DFT results

## Ti₂KBr₇ (P2₁/m, no. 11)
r²SCAN+U+rVV10 results
ΔE_hull: 6 meV atom⁻¹
volumetric mass density: 3.88 g cm⁻³